[r²SCAN+U] RbScO2 [No. 166]: unit-cell volume (hexagonal axes) = 197.6 Å³, number of formula units Z = 3
[r²SCAN] CaMgNH [No. 109]: unit-cell volume = 214.5 Å³, number of atoms in the cell = 16